First-principles data

r²SCAN run on CaFeZnP (P4/nmm) finished: convex hull distance ΔE_hull = 192 meV atom⁻¹, cohesive energy = 3.44 eV per atom, DOS at the Fermi level = 0.50 per eV per atom, bare linear specific-heat coefficient γ_b = 4.68 mJ/(mol K²), calculated density = 4.24 g/cc